Formula & Space group & Method & Result \\
\hline
CuAlI2Cl2 & C2, monoclinic & r2SCAN+rVV10 & volume of the unit cell (12 atoms) 367.4 Å³; volume per atom 30.62 Å³ \\
Pd3Ag3Sn2 & Pmm2, orthorhombic & MACE-MPA-0 (machine-learned potential) & unit cell volume 142.4 Å³; number of formula units Z 1; volume per atom 17.79 Å³ \\
CsSbAsS4 & P-1, triclinic & r2SCAN+rVV10 & volume of the conventional unit cell (14 atoms) 379.7 Å³ \\
CsRb2ReO4 & I-4 & r2SCAN-L & cell volume V (16 atoms) 349.0 Å³ \\